DFT results

[r²SCAN] Zr3Ni6Zn2 (space group Im-3m): energy above the ground-state hull = 13 meV per atom, cohesive energy per atom = 4.78 eV per atom, density of states at the Fermi level = 0.57 per eV per atom, unrenormalized Sommerfeld coefficient γ0 = 14.7 mJ/(mol K²), calculated density = 8.13 g cm⁻³
[r²SCAN] SnIn6Ba2 (space group P-3m1, #164): energy above the ground-state hull = 73 meV per atom, cohesive energy per atom = 2.88 eV per atom, density of states at the Fermi level = 0.41 per eV per atom, unrenormalized Sommerfeld coefficient γ0 = 8.64 mJ/(mol K²), calculated density = 6.61 g cm⁻³, formation energy with SOC = -0.474 eV per atom
[r²SCAN+rVV10] SnPO3F (space group P2_1/c, #14): S_vib at 50 K = 16.2 J/(mol K), S_vib at 100 K = 43.8 J/(mol K), S_vib at 200 K = 91.8 J/(mol K), S_vib at 298 K = 129.6 J/(mol K), S_vib at 600 K = 212.4 J/(mol K), S_vib at 1000 K = 283.2 J/(mol K)
[r²SCAN] InZn4 (space group Cmcm, #63): energy above the ground-state hull = 69 meV per atom, cohesive energy per atom = 1.59 eV per atom, density of states at the Fermi level = 0.32 per eV per atom, unrenormalized Sommerfeld coefficient γ0 = 3.75 mJ/(mol K²), calculated density = 7.43 g cm⁻³
[r²SCAN+rVV10] Rb3PS4 (space group Pnma, #62): molar heat capacity at constant volume at 50 K = 80.8 J/(mol K), molar heat capacity at constant volume at 100 K = 127.2 J/(mol K), molar heat capacity at constant volume at 200 K = 164.8 J/(mol K), molar heat capacity at constant volume at 298 K = 180.0 J/(mol K), molar heat capacity at constant volume at 600 K = 193.6 J/(mol K), molar heat capacity at constant volume at 1000 K = 197.6 J/(mol K)
[r²SCAN] In3Au2RhGd3 (space group P-62m, #189): energy above the ground-state hull = 0.0 meV per atom, cohesive energy per atom = 4.34 eV per atom, density of states at the Fermi level = 0.56 per eV per atom, unrenormalized Sommerfeld coefficient γ0 = 11.88 mJ/(mol K²), calculated density = 10.68 g cm⁻³, formation energy with SOC = -0.856 eV per atom
[r²SCAN] SrSiH (space group R-3m, #166): energy above the ground-state hull = 32 meV per atom, cohesive energy per atom = 3.44 eV per atom, density of states at the Fermi level = 0.17 per eV per atom, unrenormalized Sommerfeld coefficient γ0 = 1.17 mJ/(mol K²), calculated density = 3.25 g cm⁻³
[r²SCAN] Ga4Ru2La3 (space group C2/m, #12): energy above the ground-state hull = 71 meV per atom, cohesive energy per atom = 4.57 eV per atom, density of states at the Fermi level = 0.44 per eV per atom, unrenormalized Sommerfeld coefficient γ0 = 9.45 mJ/(mol K²), calculated density = 7.44 g cm⁻³
[PBEsol+DMFT] Ta2CrWN2 (space group P4mm): γ = 4.086 mJ/(mol K²)
[a learned potential, quasi-harmonic to first order, at constant pressure, without any electrons' part, on a structure that the potential relaxed and DFT didn't] Sc2Cd3Ge3S12 (space group P312, #149): heat capacity at constant pressure at 300 K by a learned potential = 448 J/(mol K)
[r²SCAN] InAg5Mg2 (space group Pbam, #55): energy above the ground-state hull = 12 meV per atom, cohesive energy per atom = 2.65 eV per atom, density of states at the Fermi level = 0.26 per eV per atom, unrenormalized Sommerfeld coefficient γ0 = 4.80 mJ/(mol K²), calculated density = 8.03 g cm⁻³
[r²SCAN] Pt2HoSi2 (space group P4/nmm, #129) (remark: 4f levels left out): energy above the ground-state hull = 0.0 meV per atom, density of states at the Fermi level = 0.44 per eV per atom, unrenormalized Sommerfeld coefficient γ0 = 5.15 mJ/(mol K²), calculated density = 11.95 g cm⁻³, formation energy with SOC = -1.134 eV per atom
[r²SCAN+U] V6SrO11 (space group Cmcm, #63): energy above the ground-state hull = 6 meV per atom, density of states at the Fermi level = 0.07 per eV per atom, unrenormalized Sommerfeld coefficient γ0 = 3.1 mJ/(mol K²), calculated density = 4.95 g cm⁻³
[r²SCAN] Pd3Sn2Te2 (space group P21/c): energy above the ground-state hull = 71 meV per atom, cohesive energy per atom = 3.72 eV per atom, density of states at the Fermi level = 0.36 per eV per atom, unrenormalized Sommerfeld coefficient γ0 = 5.95 mJ/(mol K²), calculated density = 8.47 g cm⁻³, formation energy with SOC = -0.377 eV per atom
[r²SCAN] ZrTe (space group P4/nmm, #129): entropy at 298.15 K = 76.06 J/(mol K)
[r²SCAN] Al3Sr2Ge (space group P-6m2, #187): energy above the ground-state hull = 56 meV per atom, cohesive energy per atom = 3.44 eV per atom, density of states at the Fermi level = 0.43 per eV per atom, unrenormalized Sommerfeld coefficient γ0 = 6.06 mJ/(mol K²), calculated density = 3.38 g cm⁻³